Simulation summary

- ScRuRhIn in F-43m: r²SCAN Sc 3d electron count per atom (filled states) 1.7, occupied Sc 3d band center relative to the Fermi level -2.06 eV, Ru 4d electron count per atom (filled states) 7.6, occupied Ru 4d band center relative to the Fermi level -1.45 eV, Rh 4d electron count per atom (filled states) 8.4, occupied Rh 4d band center relative to the Fermi level -2.15 eV
- K₂SeI₆ in I4/m: r²SCAN+rVV10 K 3p electron count per atom (filled states) 6.0, occupied K 3p band center relative to the valence band maximum -13.07 eV, Se 4p electron count per atom (filled states) 3.6, I 5p electron count per atom (filled states) 5.3, occupied I 5p band center relative to the valence band maximum -1.32 eV
- Fe₅Ni₆Ir in Immm: r²SCAN Fe 3d electron count per atom (filled states) 6.7, occupied Fe 3d band center relative to the Fermi level -3.11 eV, Ni 3d electron count per atom (filled states) 8.8, occupied Ni 3d band center relative to the Fermi level -2.33 eV, Ir 5d electron count per atom (filled states) 8.2, occupied Ir 5d band center relative to the Fermi level -3.46 eV
- Mg₃Si₆P₈ in P4₃32: r²SCAN Si 3p electron count per atom (filled states) 2.5, P 3p electron count per atom (filled states) 4.0, occupied P 3p band center relative to the valence band maximum -2.37 eV
- NaAgMnBr₆ in P312: r²SCAN+U+rVV10 Ag 4d electron count per atom (filled states) 9.5, occupied Ag 4d band center relative to the valence band maximum -3.91 eV, Mn 3d electron count per atom (filled states) 5.2, occupied Mn 3d band center relative to the valence band maximum -3.25 eV, Br 4p electron count per atom (filled states) 5.5, occupied Br 4p band center relative to the valence band maximum -1.88 eV
- BaMg₄In in Cmcm: r²SCAN Ba 5p electron count per atom (filled states) 6.0, occupied Ba 5p band center relative to the Fermi level -13.75 eV, In 5s electron count per atom (filled states) 1.7, occupied In 5s band center relative to the Fermi level -5.55 eV, In 5p electron count per atom (filled states) 3.9, occupied In 5p band center relative to the Fermi level -1.74 eV
- BiCrTe₂ in R3̄m: r²SCAN+rVV10 Te 5s electron count per atom (filled states) 1.8, occupied Te 5s band center relative to the Fermi level -11.54 eV, Te 5p electron count per atom (filled states) 4.4, occupied Te 5p band center relative to the Fermi level -3.13 eV
- Y₂BiPuO₈ in Cmmm: r²SCAN+U Y 4d electron count per atom (filled states) 1.1, occupied Y 4d band center relative to the valence band maximum -2.62 eV, Bi 6s electron count per atom (filled states) 1.0, occupied Bi 6s band center relative to the valence band maximum -8.61 eV, Bi 6p electron count per atom (filled states) 1.1, occupied Bi 6p band center relative to the valence band maximum -4.02 eV
- C₄H₅AgN₄O₃ in P2₁: r²SCAN+rVV10 N 2p electron count per atom (filled states) 3.2, occupied N 2p band center relative to the valence band maximum -5.84 eV, H 1s electron count per atom (filled states) 0.6, occupied H 1s band center relative to the valence band maximum -6.91 eV
- CaLaCuZn in F-43m: r²SCAN Zn 3d electron count per atom (filled states) 10, occupied Zn 3d band center relative to the Fermi level -7.24 eV
- Ag₃Ga in Imm2: r²SCAN Ag 4d electron count per atom (filled states) 9.8, occupied Ag 4d band center relative to the Fermi level -5.08 eV, Ga 4s electron count per atom (filled states) 1.4, occupied Ga 4s band center relative to the Fermi level -6.48 eV, Ga 4p electron count per atom (filled states) 2.6, occupied Ga 4p band center relative to the Fermi level -3.50 eV
- Ba₅Mn₅O₁₄ in Ama2: r²SCAN+U Ba 5p electron count per atom (filled states) 5.9, occupied Ba 5p band center relative to the valence band maximum -10.96 eV, Mn 3d electron count per atom (filled states) 4.9, occupied Mn 3d band center relative to the valence band maximum -3.72 eV, O 2p electron count per atom (filled states) 5.1, occupied O 2p band center relative to the valence band maximum -2.53 eV
- C₅H₆ClNO₅ in P1̄: r²SCAN+rVV10 N 2p electron count per atom (filled states) 3.4, occupied N 2p band center relative to the valence band maximum -6.94 eV, Cl 3p electron count per atom (filled states) 1.4, occupied Cl 3p band center relative to the valence band maximum -7.98 eV
- Li₈Nd₇Ge₁₀ in Cmmm: r²SCAN Nd 5d electron count per atom (filled states) 2.2, occupied Nd 5d band center relative to the Fermi level -1.97 eV, Ge 4s electron count per atom (filled states) 1.4, occupied Ge 4s band center relative to the Fermi level -8.11 eV, Ge 4p electron count per atom (filled states) 3.2, occupied Ge 4p band center relative to the Fermi level -1.96 eV
- C₁₂H₁₂CdI₂N₆ in P1̄: r²SCAN+rVV10 H 1s electron count per atom (filled states) 0.6, occupied H 1s band center relative to the valence band maximum -5.75 eV, I 5p electron count per atom (filled states) 5.6, occupied I 5p band center relative to the valence band maximum -1.37 eV
- C9H9ClO in Fdd2: r²SCAN+rVV10 Cl 3p electron count per atom (filled states) 5.1, occupied Cl 3p band center relative to the valence band maximum -3.03 eV
- V12GaSi3 in Pmmm: r²SCAN V 3d electron count per atom (filled states) 4.0, occupied V 3d band center relative to the Fermi level -1.53 eV, Ga 4s electron count per atom (filled states) 1.2, occupied Ga 4s band center relative to the Fermi level -7.33 eV, Ga 4p electron count per atom (filled states) 2.8, occupied Ga 4p band center relative to the Fermi level -2.79 eV
- PrCo₃Ga₂ in P6/mmm: r²SCAN Ga 4p electron count per atom (filled states) 2.4, occupied Ga 4p band center relative to the Fermi level -3.43 eV
- LaRh5Ge2 in Immm: r²SCAN Ge 4s electron count per atom (filled states) 1.3, occupied Ge 4s band center relative to the Fermi level -9.50 eV, Ge 4p electron count per atom (filled states) 2.6, occupied Ge 4p band center relative to the Fermi level -4.03 eV
- K2TlCuBr4 in Cmcm: r²SCAN+rVV10 K 3p electron count per atom (filled states) 6.0, occupied K 3p band center relative to the valence band maximum -13.17 eV, Tl 6s electron count per atom (filled states) 2.0, occupied Tl 6s band center relative to the valence band maximum -4.74 eV, Tl 6p electron count per atom (filled states) 0.8, Cu 3d electron count per atom (filled states) 9.9
- La₃Pd₄Zn₄ in C2/m: r²SCAN Zn 3d electron count per atom (filled states) 10, occupied Zn 3d band center relative to the Fermi level -7.42 eV
- Ni₉AlB₈ in Cmcm: r²SCAN Ni 3d electron count per atom (filled states) 8.8, occupied Ni 3d band center relative to the Fermi level -2.56 eV, Al 3p electron count per atom (filled states) 2.2, occupied Al 3p band center relative to the Fermi level -4.40 eV, B 2p electron count per atom (filled states) 2.7, occupied B 2p band center relative to the Fermi level -6.07 eV
- ordered Cs₁.₅K₀.₅TlH₃ in P3̄m1: r²SCAN+rVV10 Cs 5p electron count per atom (filled states) 5.9, occupied Cs 5p band center relative to the valence band maximum -8.98 eV, K 3p electron count per atom (filled states) 6.0, occupied K 3p band center relative to the valence band maximum -14.14 eV, Tl 6s electron count per atom (filled states) 1.6, occupied Tl 6s band center relative to the valence band maximum -4.89 eV
- Ca₃Rh₈In in R3m: r²SCAN Rh 4d electron count per atom (filled states) 8.4, occupied Rh 4d band center relative to the Fermi level -2.28 eV, In 5s electron count per atom (filled states) 1.2, occupied In 5s band center relative to the Fermi level -6.35 eV, In 5p electron count per atom (filled states) 2.1, occupied In 5p band center relative to the Fermi level -3.18 eV
- Ba6MgAg3 in P21/m: r²SCAN Ba 5p electron count per atom (filled states) 6.0, occupied Ba 5p band center relative to the Fermi level -14.63 eV, Ag 4d electron count per atom (filled states) 9.9, occupied Ag 4d band center relative to the Fermi level -4.95 eV
- La₂RhZn₂ in C2/m: r²SCAN Zn 3d electron count per atom (filled states) 9.9, occupied Zn 3d band center relative to the Fermi level -7.31 eV
- MgGa4 in I4/mmm: r²SCAN Ga 4s electron count per atom (filled states) 1.1, occupied Ga 4s band center relative to the Fermi level -6.67 eV, Ga 4p electron count per atom (filled states) 2.3, occupied Ga 4p band center relative to the Fermi level -4.07 eV
- Ag6Zn6Sn in Immm: r²SCAN Ag 4d electron count per atom (filled states) 9.9, occupied Ag 4d band center relative to the Fermi level -5.18 eV, Zn 3d electron count per atom (filled states) 10, occupied Zn 3d band center relative to the Fermi level -7.88 eV, Sn 5s electron count per atom (filled states) 1.8, occupied Sn 5s band center relative to the Fermi level -6.92 eV
- La2YAg in P4mm: r²SCAN Ag 4d electron count per atom (filled states) 9.7, occupied Ag 4d band center relative to the Fermi level -5.05 eV
- SbHSF10 in P21/c: r²SCAN+rVV10 Sb 5s electron count per atom (filled states) 0.6, occupied Sb 5s band center relative to the valence band maximum -6.60 eV, Sb 5p electron count per atom (filled states) 0.8, occupied Sb 5p band center relative to the valence band maximum -3.35 eV, H 1s electron count per atom (filled states) 0.2, occupied H 1s band center relative to the valence band maximum -4.90 eV
- KTlSiS₃ in C2/m: r²SCAN+rVV10 S 3p electron count per atom (filled states) 4.7, occupied S 3p band center relative to the valence band maximum -2.23 eV
- Lu₂MnO₂Se₂ in P4̄m2: r²SCAN Lu 5d electron count per atom (filled states) 1.3, occupied Lu 5d band center relative to the valence band maximum -3.77 eV, Lu 4f electron count per atom (filled states) 14, occupied Lu 4f band center relative to the valence band maximum -3.65 eV, Mn 3d electron count per atom (filled states) 5.3, occupied Mn 3d band center relative to the valence band maximum -2.62 eV